DFT results

formula, symmetry, method, remark, result
Eu2Cu9Mn3As7, Pm, PBE+U, another spin order may be lower, M_tot 9.97 μB per formula unit
CdNiO2, P3m1, DFT (PBE), another spin order may be lower, magnetic moment 1.99 μB/formula unit